DFT results

Crystal	Space group	System	Theory	Result	experiment
NiCr2ZrO6	R-3	-	r2SCAN+U	formation energy from the elements -2.52 eV/atom	-
Mn3CoSi	P213	-	DFT-r2SCAN	Mn 3d electron count per atom (filled states) 5.7; occupied Mn 3d band center relative to the Fermi level -3.07 eV; Co 3d electron count per atom (filled states) 8.0; occupied Co 3d band center relative to the Fermi level -2.15 eV; Si 3p electron count per atom (filled states) 3.4; occupied Si 3p band center relative to the Fermi level -4.52 eV	-
La7Co2Ag2	Cmmm	-	DFT-r2SCAN	formation energy from the elements -0.04 eV/atom	-
Sn2S3	P2_1/m	-	r2SCAN+rVV10	effective mass of electrons 0.47 mₑ	-
C5H5NOS	Pna2_1	-	r2SCAN+rVV10	effective mass of electrons 8.60 mₑ	-
TaMn2Pt	P4/mmm	-	DFT-r2SCAN	g(EF) 0.48 per eV per atom	-
MnNi7	Fm-3m	-	DFT-r2SCAN	C11 286 GPa; C12 163 GPa; C44 144 GPa	-
Ni4Pt5	I4/mmm	-	DFT-r2SCAN	C11 374 GPa; C12 129 GPa; C13 184 GPa; C33 325 GPa; C44 109 GPa; C66 61.2 GPa	-
Li16Ta2ON8 (10-17) surface	R-3	terminated by N (out of LiTaN2), with Li, half a layer of Li, half a layer of Li, N, LiTaN (out of LiTaN2) and 2 Li beneath, from the bulk band edges	DFT-HSE06	E_vac − E_CBM 0.37 eV	-
La3ScO6	R-3	at 300 K	DFT-r2SCAN	lattice thermal conductivity along the a axis within a single 100 nm grain 3.4 W/m-K; lattice thermal conductivity along the b axis within a single 100 nm grain 3.4 W/m-K; intragranular κ_lat along the c axis (grain size 100 nm) 2.9 W/m-K	-
Ca3YPd4	P4/mmm	-	DFT-r2SCAN	yttrium electric field gradient (Vzz) 1.34 ×10²¹ V/m²; EFG asymmetry parameter η at the Y site 0.00	-
NaCaBiF6	P3	-	r2SCAN shifted to the HSE06 gap with spin–orbit coupling	long-wavelength refractive index 1.67; high-frequency dielectric constant ε∞ 2.77; index of refraction n for 589 nm light 1.69; static electronic birefringence 0.007; birefringence (λ = 589 nm) 0.006; Abbe coefficient 41	-
Fe5Pd	Cmme	-	DFT-r2SCAN	volume per atom 12.5 Å³ per atom	-
GaN	-	valence-band holes	PBEsol on HSE06 bands with spin–orbit coupling	a-axis drift mobility (300 K) 67 cm²/Vs; c-axis drift mobility (300 K) 49 cm²/Vs	-
KMn(HCO2)3	C2/c	-	r2SCAN+U	net magnetization 0.00 μB per atom	-
Tl on AlGaN2(000-1)	-	-	DFT-r2SCAN	interface energy per unit area 2.10 J m-2	-
Mn3CoGa4	P4/mmm	-1% biaxial strain in the (110) plane	PET-OMat-S (machine-learned potential)	volume per atom 13.0 Å³ per atom	-
Rb2NbBr5Cl	I4mm	-	r2SCAN+rVV10	absolute value of eQV_zz/h at the niobium nucleus 68.2 MHz; highest ν_NQR(Nb) 11.4 MHz; chlorine electric field gradient (Vzz) 5.03 ×10²¹ V/m²; EFG asymmetry parameter η at the Cl site 0.00; absolute value of eQV_zz/h at the chlorine nucleus 9.94 MHz; highest ν_NQR(Cl) 4.97 MHz	-
Li4Ba3Bi4	Immm	(100) surface, ending in Li4Ba3Bi4 over Li4Ba3Bi4	r2SCAN+rVV10	surface energy per unit area 0.78 J m-2	-
ScAu3	I4/mmm	-	DFT-r2SCAN	absorption cross section per particle volume (C_abs/V) for a small sphere immersed in water, 400 to 700 nm 18 μm²/μm³; absorption cross section per particle volume (C_abs/V) for a small sphere immersed in water, 700 to 1350 nm 5.9 μm²/μm³	-
Rh2Mo3O12	Cmmm	-	r2SCAN+U	ρ_calc 5.91 g/cc; E_hull (compound itself excluded from the hull) 125 meV per atom; total density of states (TDOS) at EF 0.23 per eV per atom	-
chalcopyrite CuInTe2	-	-	r2SCANh	formation energy from the elements -0.43 eV/atom	formation enthalpy -107.1 kJ/mol
SrCu2Sn	R-3m	-	DFT-r2SCAN	average Bader volume of Sr 21.3 Å^3; average Bader volume of Cu 19.5 Å^3; average Bader volume of Sn 31.0 Å^3	-
C2H9AgN2O2	P2_1/c	-	r2SCAN+rVV10	average Bader volume of Ag 22.9 Å^3; average Bader volume of C 7.8 Å^3; average Bader volume of O 15.8 Å^3; average Bader volume of N 15.5 Å^3; average Bader volume of H 4.0 Å^3	-